compound  space group  case  functional  calculated band gap [eV]
LaPaPt2Ge2  P-3m1, #164  -  DFT-HSE06  0.00
In2Al3N3P2  R3m  on the lattice of Ga2Al3N3P2  r2SCAN+SOC  0.00